Simulation summary

1. bcc W(110) deposited on SrPd5(0001), lattice match 3: r2SCAN+rVV10 ideal work of separation (W_sep) 5.06 J/m2, shortest film–substrate distance 2.55 Å, Φ(W) − Φ(SrPd5) -0.278 eV
2. TiN(001) on IrSi(011) (MnP structure): r2SCAN+rVV10 separation work 2.04 J/m2, metal–substrate work of adhesion Wa (not exceeding 2σ_metal) 2.04 J/m2, Young contact angle θY 82 °, interfacial distance 1.90 Å
3. I-42d AgAlS2(103) on I-42d AgGaS2(103), fit 4: r2SCAN+rVV10 ideal work of adhesion 1.68 J/m2, shortest cross-interface distance d_min 2.25 Å, interface dipole energy 0.63 eV
4. P63/mmc LiO(10-12) on Pm-3m Mg3NF3(100): r2SCAN+rVV10 ideal work of separation (W_sep) 1.32 J/m2, shortest film–substrate distance 1.94 Å, interface dipole potential -0.11 eV
5. NaCl(100) deposited on TiO2(100) [P42/mnm], lattice match 3: r2SCAN+rVV10 ideal work of separation (W_sep) 0.263 J/m2, shortest film–substrate distance 2.39 Å, interface dipole potential -0.516 eV
6. Ti2AlN(10-10) deposited on PdCoO2(01-12): r2SCAN+rVV10 ideal work of separation (W_sep) 2.13 J/m2, shortest film–substrate distance 1.87 Å, Φ(Ti2AlN) − Φ(PdCoO2) -0.97 eV
7. Fm-3m Pt(100) on Fm-3m YP(100): r2SCAN+rVV10 ideal work of separation (W_sep) 3.32 J/m2, shortest film–substrate distance 2.55 Å, Φ(Pt) − Φ(YP) 1.74 eV
8. As2Te3(001) deposited on cubic ZrO2(111): r2SCAN+rVV10 ideal work of separation (W_sep) 0.35 J/m2, shortest film–substrate distance 1.83 Å, interface dipole potential 0.21 eV
9. P63mc CdS(10-10) on F-43m ZnTe(100): r2SCAN+rVV10 ideal work of separation (W_sep) 0.45 J/m2, shortest film–substrate distance 2.30 Å, interface dipole potential 0.38 eV
10. HfB12(111) deposited on PrMg2(111): r2SCAN+rVV10 ideal work of separation (W_sep) 4.42 J/m2, shortest film–substrate distance 2.35 Å
11. CoSn2(110) deposited on bcc W(110): r2SCAN+rVV10 ideal work of separation (W_sep) 3.39 J/m2, shortest film–substrate distance 2.44 Å, Φ(CoSn2) − Φ(W) -0.565 eV
12. YSi(001) deposited on KAgO(110): r2SCAN+rVV10 (remark: this method failed a lab check: work of separation) ideal work of separation (W_sep) 1.24 J/m2